| Crystal | Space group | Functional | Remark | Total spin moment per formula unit [μB] |
|---|---|---|---|---|
| ScHf2Ti6N11 | C2/m | r2SCAN meta-GGA | - | 0.00 |
| Mn3Te4 | Cmmm | r2SCAN meta-GGA | - | 13.00 |
| C10H12Br2CuN4O2 | P-1 | r2SCAN+D3(BJ)-ATM | other calculations of this phase find no net moment | 1.00 |
| Y2CuSe | R-3m | r2SCAN meta-GGA | the magnetic order is undecided | 0.00 |
| Ca2Cd2N | R-3m | r2SCAN meta-GGA | - | 0.00 |
| GaAlBiSb | R3m | r2SCAN+rVV10 | - | 0.00 |
| Sc8N5 | R-3m | r2SCAN+rVV10 | - | 0.00 |
| SrRuCoO6 | P-31m | DFT-LDA | another spin order may be lower | 1.69 |
| ScPt2Ni | P4/mmm | r2SCAN meta-GGA | - | 0.63 |
| CuTaO3 | R-3c | r2SCAN meta-GGA | - | 0.00 |
| Ba2RuTaO6 | Fm-3m | DFT (PBEsol) | - | 0.99 |
| Ni5Rh6Cu | Immm | r2SCAN meta-GGA | - | 10.04 |
| HgMnF4 | I4_1md | r2SCAN meta-GGA | - | 0.00 |
| L12 Zr3Al | - | r2SCAN meta-GGA | - | 0.00 |
| SmPd2In | Fm-3m | DFT (PBE) | 4f moments left out | 0.00 |
| Cs2KMoBr6 | Fm-3m | DFT-LDA | other calculations of this phase find no net moment | 3.0 |
| Pb3RuFe2O9 | P4/mmm | DFT (PBEsol) | another spin order may be lower | 7.13 |
| Ni2(BO3)(NO3) | R32 | r2SCAN+U | - | 0.00 |
| Sr2Ni4Si3 | I-4m2 | DFT (PBEsol) | another spin order may be lower | 0.64 |
| MoTeO6 | R-3 | r2SCANh | - | 0.00 |
| CeCoIn5 | P4/mmm | LAK | in its own antiferromagnetic order | 0.00 |
| Na2CaTl | P4mm | r2SCAN+rVV10 | - | 0.00 |
| Rb2PaWO6 | Fm-3m | r2SCAN meta-GGA | - | 1.0 |
| Nb2FeB2 | P4/mbm | DFT-LDA | other calculations of this phase find no net moment | 1.55 |
| MgCu2-type BaPd2 | - | r2SCAN+rVV10 | - | 0.00 |
| Li4H3 | P4/mmm | rev-vdW-DF2 | - | 0.00 |
| Ti4N | Cmmm | r2SCAN meta-GGA | - | 0.00 |
| Ni4Co2AuIn3 | Pm | HSE06 hybrid DFT | another spin order may be lower | 6.23 |
| Sc4TiTaC5 | Cm | r2SCAN meta-GGA | the magnetic order is undecided | 1.00 |
| Co3PtAl4 | R3 | PBEsol+SOC | another spin order may be lower | 0.83 |
| HfRuRh2In2 | Cmmm | r2SCAN meta-GGA | - | 0.00 |
| La2Ni2Se | R-3m | r2SCAN+rVV10 | - | 0.41 |